{"compound": "InAl3N4", "space_group": "Cm", "system": "(001) surface, ending in Al over N and N, from the bulk band edges", "method": "hybrid DFT (HSE06)", "surface electron affinity [eV]": 2.44}
{"compound": "chalcopyrite zinc tin diphosphide", "system": "neutral vacancy on the P sublattice, P-rich conditions", "method": "DFT (r2SCAN)", "unrelaxed formation energy [eV]": 2.67, "change of net moment [μB]": 1}
{"compound": "K₆MgO₄", "space_group": "P6₃mc", "method": "DFT (r2SCAN)", "remark": "signs depend on the cell's orientation", "electrons' part of the Pockels coefficient (r33) [pm/V]": 1.05, "electrons' part of the Pockels coefficient (r13) [pm/V]": 0.05, "electrons' part of the Pockels coefficient (r51) [pm/V]": 0.05}
{"compound": "BiSnSbO6", "space_group": "P-31c", "system": "O vacancy", "method": "r2SCAN with HSE06 band edges", "remark": "further charges may be stable", "transition level above valence band (+2/0) [eV]": 1.55, "transition level below conduction band (+2/0) [eV]": 1.89, "transition level above valence band (0/-2) [eV]": 3.03, "transition level below conduction band (0/-2) [eV]": 0.42}
{"compound": "MgPd₇As₂Te₂", "space_group": "I4/mmm", "method": "DFT (r2SCAN)", "states at the Fermi level per eV per atom of its element (Pd 4d)": 0.22, "states at the Fermi level per eV per atom of its element (As 4s)": 0.038, "states at the Fermi level per eV per atom of its element (As 4p)": 0.54, "states at the Fermi level per eV per atom of its element (Te 5s)": 0.029, "states at the Fermi level per eV per atom of its element (Te 5p)": 0.54}
{"compound": "La4Se3S", "space_group": "Pm-3m", "method": "r2SCAN+rVV10", "elastic constant (C11) [GPa]": 193, "elastic constant (C12) [GPa]": 20.9, "elastic constant (C44) [GPa]": 18.8}
{"compound": "Pr₁₂Re₅C₁₅", "space_group": "P6̄2m", "method": "DFT (r2SCAN)", "bulk modulus [GPa]": 117}
{"compound": "TaNb₃V₄Al₄", "space_group": "Pmm2", "system": "+0.5% (001) biaxial strain", "method": "PET-MAD-S 1.6 (machine-learned potential)", "volume [Å³/atom]": 15.7}
{"compound": "NiMnF₈", "space_group": "P4̄2₁m", "method": "r2SCAN+rVV10", "largest atomic moment [μB]": 2.27, "magnetisation [T]": 0.00, "lead of parallel spins over the best other order [meV per magnetic atom]": -3}
{"compound": "Sc₂PtZn", "space_group": "P4/mmm", "method": "DFT (r2SCAN)", "states at the Fermi level [per eV per atom]": 0.59}
{"compound": "Cu3AgSi2S2Se4", "space_group": "P1", "method": "DFT (PBEsol)", "mean electron mass [m_e]": 0.13}
{"compound": "CaLaAgSe₃", "space_group": "Cmcm", "method": "hybrid DFT (HSE06)", "calculated band gap [eV]": 2.17}